Computed values

Cu₆NbVTe₈ (space group P-42m), Nb vacancy, optimal growth conditions for forming the defect by r²SCAN+rVV10 with HSE06 band edges (remark: further charges may be stable) → E_form at the VBM (q = +1) 1.40 eV, E_form at the VBM (q = 0) 1.67 eV, E_form at the VBM (q = -1) 2.29 eV, E_form at the VBM (q = -2) 3.28 eV, E_form at the VBM (q = -3) 5.25 eV
ScUCo₃Ge (space group P6₃mc) by HSE06 → volume per atom 14 Å³/atom